DFT results

DFT (r2SCAN) gives monoclinic lanthanum gold oxide LaAu3O6 (C2/c, #15) a unit cell volume of 1178 Å³ and a number of formula units Z of 8.

DFT-PBEsol gives triclinic tin lead oxide Sn5Pb3O12 (P1, #1) a volume of the conventional unit cell of 292.4 Å³, a number of atoms in the cell of 20 and a volume per atom of 14.62 Å³.

PET-OMat-S (machine-learned potential) gives monoclinic chromium iron boride CrFeB8 (C2/m, #12) a unit cell volume of 147.0 Å³, a number of formula units Z of 2 and a volume per atom of 7.351 Å³.

DFT (r2SCAN) gives monoclinic Tl2NpO2F4 (C2/m, #12) a unit cell volume (18 atoms) of 320.8 Å³ and a volume per atom of 17.82 Å³.

DFT-PBEsol predicts that trigonal lead silicide Pb3Si5 (P3m1, #156) has a unit cell volume (Z = 1) of 207.2 Å³.

DFT-PBEsol predicts that tetragonal hafnium gallium silicide Hf6Ga2Si (P4/mmm, #123) has a unit cell volume (Z = 1) of 188.7 Å³.

MACE-MPA-0 (machine-learned potential) predicts that orthorhombic cadmium mercury magnesium selenide Cd2HgMgSe4 (Pmm2, #25) has a unit cell volume of 237.3 Å³, a number of formula units Z of 1 and a volume per atom of 29.66 Å³.

DFT-PBEsol predicts that CsRbNa4Cu2S4 (Cmmm) has a cell volume of 648.6 Å³ and a number of atoms in the cell of 24.

DFT-PBEsol predicts that InAl4GaN6 (P1) has a volume of the conventional unit cell (12 atoms) of 136.2 Å³.

MACE-MPA-0 (machine-learned potential) gives RbNa2TeH (P4/mmm) a unit cell volume of 131.2 Å³, a number of atoms in the cell of 5 and a volume per atom of 26.25 Å³.

DFT (LDA) gives KBrF2 (P63/mmc) a unit cell volume (Z = 2) of 173.3 Å³.

DFT-PBEsol predicts that tetragonal intermetallic TaRu2RhAl2 (P4mm, #99) has a volume of the unit cell (Z = 1) of 84.47 Å³.

DFT-PBE predicts that Pt2PdSi (Pnma) has a conventional cell volume (Z = 4) of 240.3 Å³.

DFT (r2SCAN) predicts that rhombohedral AlBN2 (R3m, #160) has a conventional cell volume (hexagonal axes) of 98.43 Å³ and a number of atoms in the cell of 12.

DFT-PBEsol predicts that tetragonal ordered Ba0.5Sr0.5O (P4/mmm, #123) has a unit cell volume (4 atoms) of 76.91 Å³.

DFT (r2SCAN) predicts that cubic barium technetium oxide BaTcO3 (Pm-3m, #221) has a unit cell volume (Z = 1) of 65.60 Å³.

r²SCAN+rVV10 gives tetragonal KB(OH)4 (I4cm, #108) a cell volume of 368.4 Å³ and a number of formula units Z of 4.

DFT (r2SCAN) gives BaLi4GeSi2 (P4/mmm) a unit cell volume of 176.8 Å³ and a number of formula units Z of 1.

DFT (r2SCAN) gives rhombohedral B3AsSe6 (R-3, #148) a unit cell volume (hexagonal axes, Z = 6) of 1816 Å³ and a volume per atom of 30.26 Å³.

DFT-PBE gives Tm5Ni6Cd11 (Cmmm) a volume of the unit cell (Z = 2) of 880.0 Å³.

PET-OMat-S+D3(BJ) (machine-learned potential) gives Mg2SnGeN4 (Pc) a unit cell volume of 206.4 Å³ and a number of formula units Z of 2.

DFT (LDA) predicts that cubic intermetallic LiHfRhSn (F-43m, #216) has a unit cell volume of 252.0 Å³, a number of formula units Z of 4 and a volume per atom of 15.75 Å³.

DFT (r2SCAN) gives Pd2Au3Sn2 (C2/m) a cell volume V of 256.2 Å³ and a number of atoms in the cell of 14.

DFT-PBEsol predicts that orthorhombic Y4Te3Se5 (Fmm2, #42) has a unit-cell volume of 1170 Å³, a number of formula units Z of 4 and a volume per atom of 24.37 Å³.

DFT-PBE predicts that IrCo2Ni (P3m1) has a unit cell volume (Z = 1) of 48.52 Å³ and a volume per atom of 12.13 Å³.

r²SCAN+rVV10 predicts that monoclinic TiP2O6 (P2_1/c, #14) has a conventional cell volume of 227.7 Å³ and a number of atoms in the cell of 18.

hybrid DFT (HSE06) gives rhombohedral Al3B2NP4 (R3m, #160) a cell volume V (hexagonal axes) of 439.1 Å³ and a number of atoms in the cell of 30.

PET-OMat-S (machine-learned potential) predicts that monoclinic intermetallic TaMo7 (P2/m, #10) has a unit cell volume of 128.5 Å³ and a number of formula units Z of 1.

DFT (r2SCAN) gives tetragonal chromium germanide Cr2Ge (I4/mcm, #140) a cell volume V of 1397 Å³ and a number of atoms in the cell of 96.

PBE0 gives cubic europium(II) fluoride (Fm-3m, #225) a unit cell volume (12 atoms) of 200.8 Å³.

DFT (r2SCAN) predicts that rhombohedral calcium palladium hydride Ca2Pd6H (R3m, #160) has a cell volume V (hexagonal axes) of 416.9 Å³ and a number of atoms in the cell of 27.

DFT (r2SCAN) predicts that tetragonal Cs2NaTiOF5 (I4mm, #107) has a unit cell volume (20 atoms) of 335.4 Å³.